With r2SCAN meta-GGA, we obtain for Cs3RbSn4Bi4 (Cm) a shortest center-to-vertex distance in the Rb coordination polyhedron of 3.811 angstrom and a maximum distance from Rb to its first-shell neighbors of 3.838 angstrom.